Computed values

compound, symmetry, system, method, result, lab value
pyrite-type NiAs2, Pa-3, -, "PBEsol+DMFT at 600 K with a fixed double counting, paramagnetic", "paramagnet's gap by DMFT 0.0 eV; mass enhancement by DMFT 1.07; electronic heat capacity coefficient γ by DMFT, per formula unit 2.0 mJ/(mol K²); largest instantaneous local moment along one axis by DMFT 1.04 μB; paramagnet's largest lasting local moment along one axis by DMFT 0.02 μB", "NiAs2 (β, rammelsbergite, marcasite type, Pnnm): band gap 0.05 eV (ceramic, approximate thermal gap from 400-500 K data, sintered sample, resistivity versus temperature)"
Ta3FeRu4, Pbam, "double counting: fixed, bands: r2scan, kelvin: 600", "r2SCAN+DMFT at 600 K with a fixed double counting, paramagnetic", "paramagnet's gap by DMFT 0.0 eV; mass enhancement by DMFT 1.40; electronic heat capacity coefficient γ by DMFT, per formula unit 15.3 mJ/(mol K²); paramagnet's largest lasting local moment along one axis by DMFT 0.60 μB; largest instantaneous local moment along one axis by DMFT 1.80 μB", -
Ni2SrO4, "P21/m, #11", "u: 10.5, double counting: following, kelvin: 600", "PBEsol+DMFT at 600 K with U = 10.5 eV, paramagnetic", paramagnet's gap by DMFT 0.0 eV; paramagnet's largest lasting local moment along one axis by DMFT 1.00 μB; largest instantaneous local moment along one axis by DMFT 1.39 μB, -
CrTi10Sb5, "I422, #97", -, "r2SCAN+DMFT at 600 K with a fixed double counting, paramagnetic", "paramagnet's gap by DMFT 0.0 eV; mass enhancement by DMFT 1.25; electronic heat capacity coefficient γ by DMFT, per formula unit 42.3 mJ/(mol K²); largest instantaneous local moment along one axis by DMFT 2.07 μB; paramagnet's largest lasting local moment along one axis by DMFT 0.39 μB", -
Sc3Fe7B2, R-3m, -, "PBEsol+DMFT at 600 K with a fixed double counting, paramagnetic", "paramagnet's gap by DMFT 0.0 eV; mass enhancement by DMFT 2.32; electronic heat capacity coefficient γ by DMFT, per formula unit 129.3 mJ/(mol K²); largest instantaneous local moment along one axis by DMFT 2.09 μB; paramagnet's largest lasting local moment along one axis by DMFT 1.09 μB", -
Ru8VTi2ScGe3As, "P4/mmm, #123", "u: 5.2, double counting: fixed, bands: r2scan, kelvin: 600", "r2SCAN+DMFT at 600 K with U = 5.2 eV and a fixed double counting, paramagnetic", paramagnet's gap by DMFT 0.0 eV; paramagnet's largest lasting local moment along one axis by DMFT 0.98 μB; largest instantaneous local moment along one axis by DMFT 1.93 μB, -
PtFeSi2, "Pmn21, #31", "double counting: fixed, bands: pbesol, kelvin: 600", "PBEsol+DMFT at 600 K with a fixed double counting, paramagnetic", "paramagnet's gap by DMFT 0.0 eV; mass enhancement by DMFT 1.50; electronic heat capacity coefficient γ by DMFT, per formula unit 4.0 mJ/(mol K²); paramagnet's largest lasting local moment along one axis by DMFT 0.30 μB; largest instantaneous local moment along one axis by DMFT 1.66 μB", -
Ni4Pd4Cu, I4/mmm, -, "r2SCAN+DMFT at 600 K with a fixed double counting, paramagnetic", paramagnet's gap by DMFT 0.0 eV; largest instantaneous local moment along one axis by DMFT 1.06 μB; paramagnet's largest lasting local moment along one axis by DMFT 0.50 μB, -